Simulation summary

r2SCAN and r2SCAN+rVV10 gives ordered CdSe0.25S0.75 in Pmn2_1 (remark: signs depend on the cell's orientation) an ionic part of the EO coefficient r33 of 1.22 pm/V, an ionic part of the EO coefficient r23 of -0.64 pm/V, an ionic part of the EO coefficient r13 of -0.64 pm/V, an ionic part of the EO coefficient r51 of -0.58 pm/V and an ionic part of the EO coefficient r42 of -0.57 pm/V.
r2SCAN+rVV10 gives Sr4BiAsI2 in P2/m a convex hull distance ΔE_hull of 20 meV per atom, a cohesive energy Ec of 3.61 eV per atom, a mass density of 4.87 g cm⁻³ and a formation energy with SOC of -1.562 eV per atom.
DFT-r2SCAN gives Ti2GeN in R-3m a magnitude of the Ge quadrupole coupling constant of 99.4 MHz, a highest Ge NQR frequency of 16.6 MHz, an electric field gradient (EFG) Vzz at nitrogen nuclei of 0.38 ×10²¹ V/m², a ηQ(N) of 0.00, a magnitude of the N quadrupole coupling constant of 0.189 MHz and a highest N NQR frequency of 0.142 MHz.
DFT-HSE06 gives AcRuIrSi2 in I-4m2 a calculated bandgap energy of 0.00 eV.